Simulation summary

Task: estimate the r2SCAN result for TiNiC (space group P-62m) (remark: metallic, and in good metals electrons carry most of the heat).
Answer: bulk over shear modulus 1.94, longitudinal sound speed 8.20 km/s, transverse sound speed 4.53 km/s, mean sound speed 5.05 km/s, Debye temperature 707 K and minimum lattice thermal conductivity 2.1 W/(m K)

Q: What does r2SCAN+rVV10 with HSE06 band edges give for trigonal Mg4Ta2O9 (0001) on top of rhombohedral Fe2O3 (0001)?
A: The valence offset (film less substrate) is -1.32 eV and the conduction offset (film less substrate) is 1.12 eV.